With GGA-PBEsol, we obtain for Y$_{4}$As$_{3}$N (Pm-3m) (remark: doubtful: the cell and its end members may not have kept one structure) an YN–YAs mixing energy (Fm-3m endmembers as reference) of 296.9 meV/atom.